At the r2SCAN+rVV10 with HSE06 band edges level, rhombohedral AgScO₂(0001) with a tetragonal Ga₂AsP(100) [zincblende (110)] overlayer, lattice match 3 shows a valence offset (film less substrate) of 1.06 eV and a conduction offset (film less substrate) of -0.704 eV.

According to r2SCAN+rVV10 with HSE06 band edges, I4/mmm Ba2PbO4(001) on P21/c NdSe2(100) (remark: 4f levels left out) has a valence offset (film less substrate) of -2.96 eV and a conduction offset (film less substrate) of -1.00 eV.

According to r2SCAN+rVV10 with HSE06 band edges, hexagonal CdSe(101̄0) with a scheelite CaWO₄(112) overlayer, lattice match 2 has a valence offset (film less substrate) of -2.85 eV and a conduction offset (film less substrate) of 1.27 eV.

At the r2SCAN+rVV10 with HSE06 band edges level, hexagonal AlN(101̄0) with a tetragonal MgF₂(110) overlayer shows a valence offset (film less substrate) of -4.07 eV and a conduction offset (film less substrate) of -0.08 eV.

At the r2SCAN+rVV10 with dielectric-dependent hybrid r2SCAN band edges level, tetragonal AlGaAs₂(100) [zincblende (110)] with a cubic SiGe(110) overlayer, lattice match 3 (remark: this method missed its lab check) shows a valence offset (film less substrate) of 0.60 eV and a conduction offset (film less substrate) of -0.24 eV.

At the r2SCAN+rVV10 with HSE06 band edges level, tetragonal AlInP₂(112) [zincblende (110)] with a hexagonal MoSe₂(0001) overlayer shows a valence offset (film less substrate) of 0.48 eV and a conduction offset (film less substrate) of -0.31 eV.

At the r2SCAN+rVV10 with HSE06 band edges level, hexagonal MoTe₂(0001) with a trigonal Li₂CeN₂(0001) overlayer shows a valence offset (film less substrate) of 0.450 eV and a conduction offset (film less substrate) of 1.92 eV.

At the r2SCAN+rVV10 with HSE06 band edges level, γ-Li₃PO₄(100) with a monoclinic As₂Te₃(001) overlayer shows a valence offset (film less substrate) of 2.79 eV and a conduction offset (film less substrate) of -4.50 eV.

At the r2SCAN+rVV10 with HSE06 band edges level, cubic RuGe(100) with a hexagonal CdS(112̄0) overlayer shows a valence offset (film less substrate) of -1.28 eV and a conduction offset (film less substrate) of 0.37 eV.

At the r2SCAN+rVV10 with HSE06 band edges level, cubic ZnSe(110) with a perovskite YScO₃(001) overlayer shows a valence offset (film less substrate) of -1.38 eV and a conduction offset (film less substrate) of 2.58 eV.

According to r2SCAN+rVV10, cubic CdTe(100) with a chalcopyrite AgInTe₂(001) overlayer, lattice match 2 (remark: not checked against measurements) has a valence offset (film less substrate) of 0.43 eV and a conduction offset (film less substrate) of -0.11 eV.

According to r2SCAN+rVV10 with HSE06 band edges, hexagonal WS₂(0001) with an orthorhombic BaPdS₂(110) overlayer has a valence offset (film less substrate) of 0.560 eV and a conduction offset (film less substrate) of 0.259 eV.

At the r2SCAN+rVV10 with HSE06 band edges level, F-43m CdSe(110) on Pbcn CaB2O4(001) shows a valence offset (film less substrate) of 1.86 eV and a conduction offset (film less substrate) of -3.97 eV.

According to r2SCAN+rVV10 with HSE06 band edges, SiO₂(100) (I4̄2d) with a stannite Cu₂CdGeTe₄(110) overlayer has a valence offset (film less substrate) of 4.05 eV and a conduction offset (film less substrate) of -3.25 eV.

According to r2SCAN+rVV10 with HSE06 band edges, Fm-3m SrS(100) on F-43m AlAs(100) has a valence offset (film less substrate) of -1.68 eV and a conduction offset (film less substrate) of -0.24 eV.

At the r2SCAN+rVV10 level, tetragonal ZnSnAs₂(110) with a cubic CuI(110) overlayer (remark: not checked against measurements) shows a valence offset (film less substrate) of 0.16 eV and a conduction offset (film less substrate) of 1.42 eV.